First-principles data

Ru2Sc7Te2 [Imm2]
functional: GGA-PBEsol
D_calc: 5.51 g/cm^3
E_compound − E_competing phases: 31 meV atom⁻¹
Fermi-level density of states: 0.93 per eV per atom

NpBi3 [Pm-3m]
functional: r²SCAN
D_calc: 11.90 g/cm^3
E_compound − E_competing phases: 80 meV atom⁻¹
cohesive energy: 3.10 eV per atom
Fermi-level density of states: 0.60 per eV per atom

RuCuAgF6 [P4_2nm]
functional: r²SCAN
D_calc: 5.24 g/cm^3

non-crystalline Cr11Fe58Nb20Sc11
functional: r²SCAN
remark: a learned potential made the glass
material density: 7.09 g/cm^3